formula & space group & theory & unit cell volume (20 atoms) [Å³] & volume per atom [Å³] \\
\hline
tetragonal ordered Ba3Si0.5Ge0.5O & I-42m, tetragonal & HSE06 hybrid DFT & 616.3 & 30.81 \\